Calculated properties

Task: estimate the DFT (PBEsol) result for Cr<sub>3</sub>Co<sub>4</sub>Ge<sub>2</sub> (No. 164).
Answer: cell volume 101.4 Å³ and number of atoms in the cell 9

Task: estimate the DFT (PBEsol) result for SrPbMgMoO6 (I-4).
Answer: volume of the conventional unit cell 246.4 Å³ and number of atoms in the cell 20

Q: What does DFT (r2SCAN) give for Zn<sub>3</sub>TeS<sub>2</sub> (No. 9)?
A: The volume of the conventional unit cell (Z = 4) is 535.2 Å³ and the volume per atom is 22.30 Å³.

Task: estimate the DFT (PBEsol) result for Sm<sub>2</sub>Au<sub>2</sub>In (No. 65).
Answer: conventional cell volume (Z = 2) 246.8 Å³ and volume per atom 24.68 Å³

Task: estimate the r²SCAN+rVV10 result for SrZr4Se8 (R-3m).
Answer: unit-cell volume (hexagonal axes, 39 atoms) 1081 Å³

Q: What does DFT (r2SCAN) give for zinc-blende indium antimonide?
A: The unit cell volume is 282.1 Å³ and the number of formula units Z is 4.

Q: What does DFT (r2SCAN) give for MgZr<sub>3</sub>N<sub>4</sub> (No. 139)?
A: The cell volume V (16 atoms) is 186.7 Å³.

Q: What does r²SCAN+rVV10 give for Fe2ZnAl (I-4m2)?
A: The cell volume (Z = 2) is 100.7 Å³.

Q: What does LDA+U give for MgGdPtGe<sub>2</sub> (No. 119)?
A: The volume of the conventional unit cell is 180.7 Å³ and the number of atoms in the cell is 10.

Task: estimate the PBE+D3(BJ) result for AlBNP (No. 187).
Answer: cell volume V 59.84 Å³ and number of atoms in the cell 4

Task: estimate the DFT (r2SCAN) result for K2GeOS2 (P21/c).
Answer: unit cell volume 595.0 Å³ and number of atoms in the cell 24

Task: estimate the HSE06+D3 result for AuSiP (No. 160).
Answer: conventional cell volume (hexagonal axes, Z = 3) 175.0 Å³ and volume per atom 19.44 Å³

Task: estimate the Stillinger-Weber (force field) result for Zn<sub>6</sub>Se<sub>4</sub>TeS (No. 21).
Answer: cell volume (24 atoms) 559.0 Å³ and volume per atom 23.29 Å³

Task: estimate the PET-OMat-S (machine-learned potential) result for La<sub>2</sub>MoO<sub>6</sub> (No. 121).
Answer: unit cell volume (Z = 2) 301.6 Å³ and volume per atom 16.75 Å³

Q: What does DFT (PBE) give for Li<sub>4</sub>YF<sub>7</sub> (No. 216)?
A: The cell volume V (48 atoms) is 668.2 Å³.

Task: estimate the r²SCAN+D3(BJ) result for zinc-blende aluminum phosphide (No. 216).
Answer: unit-cell volume 162.7 Å³ and number of formula units Z 4

Q: What does DFT (r2SCAN) give for ordered Mg<sub>2</sub>IrGe<sub>0.5</sub>Si<sub>0.5</sub> (No. 187)?
A: The unit cell volume is 135.5 Å³ and the number of atoms in the cell is 8.

Task: estimate the DFT (r2SCAN) result for C15 YRh<sub>2</sub>.
Answer: cell volume V 422.2 Å³ and number of formula units Z 8

Q: What does MACE-MPA-0 (machine-learned potential) give for Ga<sub>2</sub>Al<sub>3</sub>BN<sub>6</sub> (No. 156)?
A: The unit cell volume is 122.9 Å³ and the number of atoms in the cell is 12.

Task: estimate the PET-OMat-S (machine-learned potential) result for AuBi (No. 194).
Answer: volume of the unit cell 105.1 Å³ and number of formula units Z 2

Q: What does rev-vdW-DF2 give for Sn<sub>3</sub>MgO<sub>4</sub> (No. 160)?
A: The unit cell volume (hexagonal axes) is 837.4 Å³ and the number of atoms in the cell is 48.

Task: estimate the vdW-DF3-opt2 result for ordered Mg<sub>0.25</sub>Cd<sub>0.25</sub>Hg<sub>0.5</sub>Te (No. 111).
Answer: unit cell volume (8 atoms) 281.5 Å³

Q: What does hybrid DFT (HSE06) give for KBiTe<sub>2</sub> (No. 166)?
A: The unit cell volume (hexagonal axes, 12 atoms) is 444.9 Å³.

Task: estimate the hybrid DFT (HSE06) result for Ta<sub>8</sub>Rh (No. 139).
Answer: unit-cell volume 313.9 Å³ and number of formula units Z 2